First-principles data

At the r2SCAN meta-GGA level, La₄Ga₂C (space group I4/mmm, No. 139) shows a field gradient Vzz (Ga) of 7.06 ×10²¹ V/m², a field gradient's asymmetry (Ga) of 0.00, a quadrupole coupling size (Ga) of 29.2 MHz, a highest NQR line (Ga) of 14.6 MHz, a field gradient Vzz (C) of 0.18 ×10²¹ V/m² and a field gradient's asymmetry (C) of 0.00.

According to G0W0+BSE, BeCN2 (space group I-4m2) has a binding energy of the lowest direct exciton of 1.240 eV and a refractive index at 589 nm with excitons of 1.888.

At the r2SCAN+rVV10 level, Ag₂GeTeS₂ (space group Imm2, No. 44) shows an elongation of the equilibrium shape of 1.06, a flatness of the equilibrium shape of 1.068, a share of the equilibrium shape on its main form of face of 30 % and a mean surface energy of the equilibrium shape of 0.42 J/m².

At the HSE06 hybrid DFT level, YAlGeO₅ (space group Pbam, No. 55) (remark: doubtful: it includes the strain energy of another functional's geometry) shows a formation energy of -2.93 eV/atom.